Calculated properties

[WC] GePd3Si2TiZr2 (No. 44) (remark: doubtful: it includes the strain energy of another functional's geometry): enthalpy of mixing ΔH_mix from the Imm2 end members Ti3Pd3GeSi2 and Zr3Pd3GeSi2 = 8.628 meV/atom